r2SCAN meta-GGA gives the (110) facet of kiddcreekite Cu6SnWS8 (terminated by half a layer of Cu4S4 over Cu2SnWS4, from the bulk band edges) a surface ionization energy of 5.06 eV. r2SCAN+rVV10 predicts that the (010) facet of C14H18O12S2Zn (P-1) (terminated by H (out of H3O) over O, H, H2O (out of H3O) and H, from the bulk band edges) has a surface ionization energy of 5.16 eV. DFT (PBEsol) gives the (100) facet of Tl2TiO3 (Pnma) (t_film = 18.9 Å) a surface ionization energy of 5.27 eV. r2SCAN meta-GGA predicts that the (100) facet of orthorhombic MgGeN2 (terminated by N over MgGeN, from the bulk band edges) has a surface ionization energy of 5.82 eV. r2SCAN meta-GGA gives the (100) surface of Ba2Si3O8 (P21) (ending in O over Ba, from the bulk band edges) a surface ionization energy of 6.40 eV. HSE06 hybrid DFT predicts that the (11-22) facet of Sc2(HPO3)3 (P63/m) (terminated by H (out of H2O2) over O, O (out of PO), HO (out of HPO), Sc2PO, O, P (out of HPO), P (out of PO), HO2 (out of H2O2) and 2 O, from the bulk band edges) has a surface ionization energy of 8.15 eV. HSE06 hybrid DFT predicts that the (010) surface of LaMo2SbO9 (C2/c) (ending in 2 Sb over 2 O, 2 O and 6 O, from the bulk band edges) has a surface ionization energy of 6.97 eV. HSE06 hybrid DFT gives the (010) facet of Sr2Pt(OH)8 (P21/c) (terminated by H over O, from the bulk band edges) a surface ionization energy of 5.97 eV.